Computed values

At the r2SCAN level, Sr3Mg2Sn4 (C2/m) shows a shear modulus of 26.8 GPa, a Young's modulus of 65.2 GPa, a Poisson ratio of 0.22, a density of 4.72 g/cm³, a hydrostatic bulk modulus of 38.0 GPa and a universal anisotropy index of 0.61. According to r2SCAN, Ba5Ga5Sn (P-6m2) has a shear modulus of 19.5 GPa, a Young's modulus of 48.3 GPa, a Poisson ratio of 0.24, a density of 5.55 g/cm³, a hydrostatic bulk modulus of 30.1 GPa and a universal anisotropy index of 0.21.